At the PBEsol level, Cd3Se2Te in Pmm2 shows an enthalpy of formation of -0.50 eV atom⁻¹.

According to r²SCAN+rVV10 with HSE06 band edges, Pm-3m Ni3Si(111) on P3121 GaPO4(0001) (remark: this method failed a lab check: a barrier's change between two metals on one substrate) has an n-type Schottky barrier height of 2.55 eV and a p-type Schottky barrier height of 4.17 eV.

At the r²SCAN+rVV10 level, Na2B2O4(OH)4·6H2O in P-1 shows a mean Bader effective charge QB of Na of 0.89 e, a mean Bader effective charge QB of H of 0.62 e, a mean Bader effective charge QB of B of 2.43 e and a mean Bader effective charge QB of O of -1.18 e.

According to r²SCAN, Ba3S6Ti2 in I4/mmm (+1% biaxial (001) strain at constant perpendicular cell length) has a total magnetic moment per atom of 0.15 Bohr magnetons per atom.

According to r²SCAN+U, VSb(PO4)2 in P21/m (at 600 K) has a frequency at 50% cumulative lattice thermal conductivity for 100 nm grains of 65 cm-1 and a frequency at 90% cumulative lattice thermal conductivity for 100 nm grains of 353 cm-1.

At the r²SCAN+U level, La3Mo4O12 in P1 shows a theoretical density of 6.42 g/cm³ and a signed distance to the hull of all other phases (positive above) of 53 meV per atom.

At the PBEsol level, the (110) surface of Ta4CoAl in P4/mcc (8.8 Å film) shows a work function of 3.99 eV.

According to r²SCAN, ScAgBi2 in P4/mmm has a hyperbolic bandwidth of 0.00 eV and a ⟨ε2^inter⟩ (800–2500 nm) of 27.

At the r²SCAN level, IrLaSi in P213 shows a room-temperature resistivity of 58.0 μΩ-cm.

According to r²SCAN+U+rVV10, Co3MnO8 in R-3m has an E_exf of 22.2 meV Å⁻², an E_exfol/atom of 51 meV per atom, a monolayer ionization energy of 8.77 eV and an electron affinity (EA) of a single layer of 7.01 eV.

According to PBEsol, ordered Mg0.2Cd0.4Hg0.4Te in I-4m2 (under uniaxial strain of -2% in the [001] direction) has a volume of 34.2 Å3/atom.

At the r²SCAN level, VRhIrGa in I-4m2 shows an elastic modulus c11 of 324 GPa, an elastic modulus c12 of 201 GPa, an elastic modulus c13 of 204 GPa, an elastic modulus c33 of 358 GPa, an elastic modulus c44 of 102 GPa and an elastic modulus c66 of 164 GPa.

At the rVV10 level, an isolated sheet of ClCuSeTe in P21/c (3-layer) shows a cleavage energy Ecl of 0.43 J m⁻².

According to r²SCAN, RuSi3W2 in P212121 has a total magnetic moment per atom of 0.00 Bohr magnetons per atom.

According to r²SCAN+U, Bi2HfNiO6 in P21/c has a G-modulus of 66.5 GPa, a modulus of elasticity in tension of 175 GPa, a Poisson's coefficient ν of 0.32, a theoretical density of 9.74 g/cm³, an incompressibility K of 159 GPa and an elastic anisotropy index Aᵁ of 0.12.

At the r²SCAN level, AuMoV2 in P4/nmm shows a maximum sphere-projected spin moment of 0.82 μB.

At the r²SCAN level, Al3BaGe in I4mm shows a principal component of the electric field gradient at the barium site of 2.88 ×10²¹ V/m², a ηQ(Ba) of 0.00, a magnitude of the Ba quadrupole coupling constant of 16.4 MHz, a highest Ba NQR frequency of 8.21 MHz, a principal component of the electric field gradient at the germanium site of 1.88 ×10²¹ V/m² and a ηQ(Ge) of 0.00.

At the r²SCAN with HSE06 band edges level, Cr on the Zn site (Cr_Zn) in clinopyroxene O3SiZn (Wyckoff site 4e at 0, 0.77, 0.25, growth conditions giving the lowest defect formation energy) shows a formation energy (charge +4, Fermi level at VBM) of -2.74 eV, a formation energy (charge +3, Fermi level at VBM) of -3.47 eV, a formation energy (charge +2, Fermi level at VBM) of -3.34 eV, a formation energy (charge +1, Fermi level at VBM) of -2.22 eV and a formation energy (charge 0, Fermi level at VBM) of 1.15 eV.

At the r²SCAN+rVV10 with HSE06 band edges level, Bi vacancy in Bi4GeTe7 in P-3m1 (site 2d at 1/3 2/3 0.15) shows a charge-state transition level (3-/+) referenced to the VBM of 0.19 eV and a charge-state transition level (3-/+) under the CBM of 0.77 eV.

At the r²SCAN level, BaAuZn2P in I4mm shows a free-carrier plasma energy without interband screening of 4.11 eV, a minimum Drude plasma frequency over polarization directions of 1.88 eV, an energy of the lowest plasmon mode of 12.34 eV, an absorptance averaged over the solar spectrum in the opaque limit of 53 %, a luminous transmittance of a 10 nm thick film of 29 % and a hyperbolic bandwidth of 0.77 eV.

According to r²SCAN+rVV10, amorphous 49.3In2O3-25.4SnO2-25.4ZnO (mol%) (remark: a learned potential made the glass) has a density (d) of 6.741 g/cm³, a modulus of elasticity in tension of 114.322 GPa, a mean number of nearest neighbours around a cation of 5.544, an average distance between bonded atoms of 2.126 angstrom and an E_form of -1.757 eV atom⁻¹.

At the r²SCAN+rVV10 level, C6H6CdN4 in P-1 shows an elastic modulus c44 of 7.5 GPa, an elastic modulus c55 of 8.0 GPa, an elastic modulus c66 of 6.7 GPa, an elastic modulus c14 of 2.5 GPa, an elastic modulus c15 of 2.8 GPa and an elastic modulus c16 of 1.1 GPa.

According to HSE06, O on the N site neighboring Mg on the Al site (O_N–Mg_Al) in AlN has an E_bind (p-type limit, EF = Ev, positive = bound) of 0.58 eV, an E_bind (EF = Ev + Eg/2, positive = bound) of 1.15 eV, an E_bind (n-type limit, EF = Ec, positive = bound) of 0.24 eV and an E_bind (neutral pair from neutral constituents, positive = bound) of 5.78 eV.

According to r²SCAN+U shifted to the HSE06 gap, BaMo2O14P4 in C2/c has a n(589 nm) at 48° from c of 1.78, an index of refraction along b at a wavelength of 589 nm of 1.80 and a refractive index at 589 nm in a direction 34° from the a axis of 1.81.

At the r²SCAN+U level, Pu3O5N in C2/c shows a mean Bader effective charge QB of Pu of 2.47 e, a mean Bader effective charge QB of N of -1.26 e and a mean Bader effective charge QB of O of -1.23 e.

At the LDA level, BrCl3Sn in Pmn21 (external pressure of 2 GPa) shows a CBM effective mass of 0.61 m0.

At the r²SCAN level, Eu2LiO6Ru in P21/c shows an electron density-of-states effective mass of 24 m0, a NC (300 K) of 2.9e+21 per cm³, an energy distance to the next-lowest conduction band with the same spin orientation of 0.00 eV, an effective mass (holes) of 4.0 m0, a m*_DOS,h of 6.7 m0 and an effective density of states in the valence band at 300 K of 4.3e+20 per cm³.

According to r²SCAN + spin-orbit coupling, p-type conduction in Ca2CdP2 in Cmc21 has a peak τ-scaled power factor σS²/τ at 300 K under the constraint abs(S) ≥ 100 μV K⁻¹ of 3.7 ×10¹⁰ W/(m K² s) and a peak τ-scaled power factor σS²/τ at 600 K under the constraint abs(S) ≥ 100 μV K⁻¹ of 23 ×10¹⁰ W/(m K² s).

At the r²SCAN level, the (100) surface of zinc-blende BP in F-43m (ending in half a plane of P over B, from the bulk band edges) shows a surface EA of 4.54 eV.

At the r²SCAN level, Fe8Nb3Ni in R3m shows an ωp of 2.42 eV, a Fermi-surface rms average of vF of 1.71 ×10⁵ m/s, a λ × ρ0 of 16.3 ×10⁻¹⁶ Ω m², a smallest principal plasma frequency of 2.13 eV, a plasma frequency along the direction where it is highest of 2.55 eV and a figure of merit ρλ along the optimal transport axis of 14.7 ×10⁻¹⁶ Ω m².

According to r²SCAN, a neutral vacancy on the O sublattice (V_O) in ordered In1.5Ga0.5O3 in R-3 (18f site at (0.02, 0.2, 0.4), O-rich conditions) has a formation energy E_f of 4.38 eV.

According to r²SCAN, Mn7W6 in R-3m has a smallest manganese–manganese separation d_min of 2.35 angstrom, a smallest tungsten–tungsten separation d_min of 2.53 angstrom and a shortest W–Mn distance of 2.67 angstrom.